| crystal | symmetry | case | theory | remark | top zone-centre optical mode [cm-1] |
|---|---|---|---|---|---|
| magnesium disulfate | P-1 | - | r²SCAN | without LO-TO splitting | 1375 |
| Ba2BiSbO6 | R-3 | ε_biax = +1% in the (0001) plane | r²SCAN | without LO-TO splitting | 671 |